Computed values

Calculations on defect chalcopyrite cadmium indium telluride [I-4] with DFT-r2SCAN yield an E$_{form}$ of -0.51 eV/atom.
With r2SCAN with HSE06 band edges, we obtain for $\mathrm{V_{O}}$ in M'-yttrium tantalate [P2/c] (Wyckoff position 4g (0.27, 0.44, 0.99), chemical potential limit giving the lowest defect formation energy) a formation energy in the +2 charge state with the Fermi level at the valence band maximum of -5.79 eV, a formation energy in the +1 charge state with the Fermi level at the valence band maximum of -2.11 eV, a formation energy in the 0 charge state with the Fermi level at the valence band maximum of 1.65 eV, a formation energy in the -1 charge state with the Fermi level at the valence band maximum of 6.59 eV and a formation energy in the -2 charge state with the Fermi level at the valence band maximum of 11.87 eV.
With DFT-r2SCAN, we obtain for V$_4$AuGaC$_2$ [P-6m2] an energy below which phonons contribute half of the electrical resistivity at 77 K of 16 meV.
Calculations on Fe(TeO$_3$)F [P2$_1$/c] with r2SCAN+U yield an AFM ordering temperature (T$_N$) of 35 K, a magnetic ordering temperature in the mean-field approximation of 68 K, a Weiss constant θ of -112 K, a total magnon bandwidth W$_{mag}$ of 9.2 meV, a fastest spin-wave speed of 3.5 km s⁻¹ and a lowest magnon propagation speed of 0.97 km s⁻¹.